Computed values

- MgCd<sub>4</sub>Se<sub>5</sub> (I-4): HSE06 calculated least direct gap 1.89 eV, calculated band gap with spin-orbit coupling 1.75 eV, density 5.08 g/cm³, energy above competing phases 2 meV/atom
- C<sub>30</sub>H<sub>40</sub>N<sub>2</sub>O<sub>2</sub>S<sub>4</sub> (P-1): r2SCAN+rVV10 shifted to the HSE06 gap refractive index at 589 nm (at 24° from b) 0.00, refractive index at 589 nm (at 42° from c) 1.60, refractive index at 589 nm (at 28° from a) 2.05
- Pb2ZrTiO6 (R3m), H on O's site, site 9b at 0.17 0.83 0.29, in the growth that favours it most: r2SCAN with HSE06 band edges formation energy with Fermi level in mid gap 1.76 eV
- bastnaesite Ce(CO<sub>3</sub>)F: HSE06 electronic permittivity 3.09, refractive index 1.76, birefringence 0.100, reflectance below the gap 0.076, electronic polarisability 7.01 Å³ per formula unit; vs measured: refractive index = 1.717 (bastnaesite)